Computed values

[DFT-r2SCAN] Ba2Cu3O2Se2 (space group I4/mmm): average Bader volume of Ba = 23.6 Å³, average Bader volume of Cu = 13.1 Å³, average Bader volume of O = 12.7 Å³, average Bader volume of Se = 26.8 Å³
[DFT-r2SCAN] NbTa2W (space group P4/mmm): average Bader volume of Ta = 16.6 Å³, average Bader volume of Nb = 17.0 Å³, average Bader volume of W = 19.4 Å³
[DFT-r2SCAN] FeCo5Ir6 (space group P2/m): average Bader volume of Fe = 9.1 Å³, average Bader volume of Co = 9.5 Å³, average Bader volume of Ir = 16.1 Å³
[DFT-r2SCAN] Cs2TiGe3O9 (space group P63/m): average Bader volume of Cs = 32.7 Å³, average Bader volume of Ti = 6.8 Å³, average Bader volume of Ge = 7.9 Å³, average Bader volume of O = 15.5 Å³